Simulation summary

Ca2GeAs2 [Cmc21] by r2SCAN meta-GGA → E_above_hull 91 meV per atom, energy of cohesion 3.70 eV/atom, crystal density 4.13 g/cm3
Y3Te2S2 [C2/m] by r2SCAN+rVV10 → wavelength of the reflectance dip 720 nm, reflectivity at the dip wavelength 15 %
Mo10Ag6O33 [P-1], F_{O} defect, site 2i at 0.11 0.67 0.02 by r2SCAN with HSE06 band edges (remark: further charges may be stable) → E_ZPL (hole capture, initial charge 0) 2.46 eV, lattice reorganization energy λ (h⁺ capture, initial q = 0) 0.62 eV, mean energy of the phonons coupled to hole capture by a centre of charge 0 70 meV, classical hole capture barrier from the configuration coordinate diagram (initial charge 0) 1.37 eV, luminescence peak if a centre of charge 0 captures a hole radiatively 1.84 eV, emission FWHM at 300 K for hole capture in charge state 0 0.52 eV
Zn12CuHf3 [P4/mmm] by r2SCAN meta-GGA → Hf 5d partial density of states at the Fermi level per eV per Hf atom 1.08, Cu 3d partial density of states at the Fermi level per eV per Cu atom 0.054, Zn 3d partial density of states at the Fermi level per eV per Zn atom 0.011